DFT results

compound  symmetry  theory  result  measured
Li4SeO5  C2/c  r²SCAN shifted to the HSE06 gap  refractive index at 589 nm at 34° to the c axis 1.70; b-axis refractive index at 589 nm 1.71; refractive index n at 26° from [100] (λ = 589 nm) 1.74  -
OsI2F2  Cmmm  r²SCAN+rVV10 shifted to the HSE06 gap  RI at 589 nm (along a) 2.48; b-axis refractive index at 589 nm 2.94; RI at 589 nm (along c) 3.47  -
potassium uranium plutonium nitride K₂UPuN₄  P2/m, No. 10  r²SCAN shifted to the HSE06 gap  refractive index along c* at a wavelength of 589 nm 2.30; b-axis refractive index at 589 nm 3.55; RI at 589 nm (along a) 3.81  -
lithium thallium lead bromide LiTlPb₂Br₆  R3, No. 146  r²SCAN+rVV10 shifted to the HSE06 gap  ordinary refractive index at 589 nm 2.26; RI at 589 nm (along c) 2.24  -
Sc₂OSe₂  Ibam, No. 72  r²SCAN shifted to the HSE06 gap  RI at 589 nm (along a) 3.04; b-axis refractive index at 589 nm 3.70; RI at 589 nm (along c) 3.32  -
CsCeTe2  P63/mmc  r²SCAN+rVV10 shifted to the HSE06 gap  ordinary refractive index at 589 nm 2.46; RI at 589 nm (along c) 2.33  -
CaAg₂GeS₄  I4̄2m, No. 121  r²SCAN shifted to the HSE06 gap  ordinary refractive index at 589 nm 2.75; RI at 589 nm (along c) 2.46  -
alpha-LiUO2(AsO4)  P-1  r²SCAN shifted to the HSE06 gap  refractive index n at 38° from [100] (λ = 589 nm) 1.79; n (λ = 589 nm, E at 35° to b) 1.82; refractive index at 589 nm at 52° to the c axis 1.86  -
potassium titanium chloride K₃TiCl₆  P2₁/c, No. 14  r²SCAN+U+rVV10 shifted to the HSE06 gap  refractive index at 589 nm at 37° to the c axis 1.72; b-axis refractive index at 589 nm 1.72; refractive index n at 19° from [100] (λ = 589 nm) 1.75  -
BiInTeO₆  P3̄1c, No. 163  r²SCAN shifted to the HSE06 gap  ordinary refractive index at 589 nm 2.19; RI at 589 nm (along c) 2.17  -
KCaCrF6  P-31c  r²SCAN+U shifted to the HSE06 gap  ordinary refractive index at 589 nm 1.43; RI at 589 nm (along c) 1.40  -
GeTaF7  P21/m  r²SCAN+rVV10 shifted to the HSE06 gap  refractive index at 589 nm for light polarized nearly perpendicular to the ab plane 1.68; refractive index n at 6° from [100] (λ = 589 nm) 1.71; b-axis refractive index at 589 nm 1.73  -
lithium thulium bismuth selenide Li₃TmBi₂Se₆  C2/m, No. 12  r²SCAN shifted to the HSE06 gap  refractive index at 589 nm for light polarized nearly perpendicular to the ab plane 3.29; refractive index n at 3° from [100] (λ = 589 nm) 3.55; b-axis refractive index at 589 nm 3.56  -
La7ReCl12  R-3  r²SCAN+rVV10 shifted to the HSE06 gap  ordinary refractive index at 589 nm 2.56; RI at 589 nm (along c) 2.23  -
C5H7Cl2N5O  Pnma  r²SCAN+rVV10 shifted to the HSE06 gap  RI at 589 nm (along a) 1.95; b-axis refractive index at 589 nm 1.54; RI at 589 nm (along c) 1.90  -
NiAs-type MgSe  -  r²SCAN shifted to the HSE06 gap  ordinary refractive index at 589 nm 2.55; RI at 589 nm (along c) 2.56  MgSe (phase not stated): refractive index 2.42 (at 589 nm); MgSe (rock salt, Fm-3m): refractive index 2.44 (at 589 nm)
NpI₂Br  C2/m, No. 12  r²SCAN+rVV10 shifted to the HSE06 gap  b-axis refractive index at 589 nm 2.08; n(589 nm) nearly ⊥ bc 2.09; refractive index at 589 nm at 6° to the c axis 2.38  -
K₃USi₂O₈  P3̄m1, No. 164  r²SCAN+U shifted to the HSE06 gap  ordinary refractive index at 589 nm 1.75; RI at 589 nm (along c) 1.76  -
silver niobium oxide AgNb₂O₆  P2₁/c, No. 14  r²SCAN shifted to the HSE06 gap  b-axis refractive index at 589 nm 2.18; refractive index n at 8° from [100] (λ = 589 nm) 2.31; refractive index at 589 nm for light polarized nearly perpendicular to the ab plane 2.19  -
Fe2O(SO4)2·7H2O  P-1  r²SCAN+U+rVV10 shifted to the HSE06 gap  n (λ = 589 nm, E at 33° to b) 1.59; refractive index n at 33° from [100] (λ = 589 nm) 1.66; refractive index at 589 nm at 5° to the c axis 1.67  -
sodium protactinium uranium selenide Na₂PaU₂Se₆  C2/m, No. 12  r²SCAN+rVV10 shifted to the HSE06 gap  b-axis refractive index at 589 nm 1.96; refractive index n at 7° from [100] (λ = 589 nm) 2.06; refractive index at 589 nm for light polarized nearly perpendicular to the ab plane 2.33  -
C₁₆H₁₅N₃S₂  P1̄, No. 2  r²SCAN+rVV10 shifted to the HSE06 gap  refractive index n at 53° from [100] (λ = 589 nm) 1.71; n (λ = 589 nm, E at 30° to b) 2.04; refractive index n at 39° from [100] (λ = 589 nm) 2.98  -
C₁₆H₂₄CoN₆O₁₂  P1̄, No. 2  r²SCAN+rVV10 shifted to the HSE06 gap  n (λ = 589 nm, E at 42° to b) 1.46; refractive index n at 34° from [100] (λ = 589 nm) 1.73; refractive index at 589 nm at 21° to the c axis 1.80  -
BaCo₂(AsO₄)₂  R3̄, No. 148  r²SCAN+U shifted to the HSE06 gap  ordinary refractive index at 589 nm 1.89; RI at 589 nm (along c) 1.86  -